Simulation summary

r²SCAN+SOC gives the (100) surface plane of PdBaSiGe2 (#107) (4.5 Å thick layer) (remark: doubtful: it includes the strain energy of another functional's geometry) a specific surface energy of 0.8 J/m^2.

r2SCAN meta-GGA predicts that the (001) surface of MgPt4Ga (I4/mmm) has a specific surface energy of 1.4 J/m^2.

r2SCAN meta-GGA gives the (100) surface of ThVO4 (I41/amd) a specific surface energy of 0.7 J/m^2.

r2SCAN meta-GGA gives the (001) surface plane of Mo5TeO16 (#28) (remark: may be polar) a specific surface energy of 0.3 J/m^2.

SevenNet-l3i5 (machine-learned potential) gives the (10-10) surface of VCo3Ni3 (P63/m) (11.4 Å film) a specific surface energy of 2.4 J/m^2.

r2SCAN meta-GGA gives the (10-10) surface plane of Zn2Mn6Nb6GeSi3 (#174) a specific surface energy of 2.1 J/m^2.

r2SCAN meta-GGA gives the (101) surface plane of SnPdLa (#62) (top layer La, then SnPdLa) a specific surface energy of 0.8 J/m^2.

r2SCAN meta-GGA gives the (010) surface plane of Ag2SiTe3 (#44) (12.9 Å thick layer) a specific surface energy of 0.2 J/m^2.

r2SCAN meta-GGA gives the (101) surface plane of Pd3LiH4 (#55) a specific surface energy of 0.9 J/m^2.

r2SCAN meta-GGA gives the (210) surface plane of Co2FeMn (#225) a specific surface energy of 2.7 J/m^2.

r²SCAN+rVV10 gives the (134) surface of Cd9Ga4Te11 (Pmm2) a specific surface energy of 0.4 J/m^2.

r2SCAN meta-GGA gives the (10-1) surface plane of CuIrLa2 (#11) a specific surface energy of 0.8 J/m^2.

r2SCAN meta-GGA predicts that the (1-10) surface plane of SnGa7Mg15CuAg8S32 (#1) (remark: may be polar) has a specific surface energy of 0.6 J/m^2.

r2SCAN meta-GGA predicts that the (110) surface plane of beta-GaLiO2 (top layer LiO, then Li) has a specific surface energy of 1.7 J/m^2.

r2SCAN meta-GGA gives the (11-26) surface plane of α-GaF3 a specific surface energy of 0.9 J/m^2.

r²SCAN+U gives the (010) surface plane of β′-NiLiPO4 (alt. termination) (remark: may be polar) a specific surface energy of 2.3 J/m^2.

r²SCAN+SOC predicts that the (101) surface plane of OsK2O2Cl4 (#139) (21.7 Å thick layer) (remark: doubtful: it includes the strain energy of another functional's geometry) has a specific surface energy of 0.1 J/m^2.

r2SCAN meta-GGA predicts that the (001) surface plane of Fe2LaP2 (#139) (top layer half a plane of La, then P) has a specific surface energy of 1.1 J/m^2.